| Crystal | Symmetry | Functional | r2SCAN+SOC band gap [eV] |
|---|---|---|---|
| monoclinic TiCs2I4Cl2 | C2/m | r2SCAN with spin–orbit coupling | 1.08 |
| tetragonal Mg4CsSbP2 | P4/mmm | r2SCAN with spin–orbit coupling | 1.28 |
| triclinic BiTe2Br4 | P-1 | r2SCAN with spin–orbit coupling | 1.09 |
| orthorhombic NbInO4 | Cmmm | r2SCAN with spin–orbit coupling | 2.53 |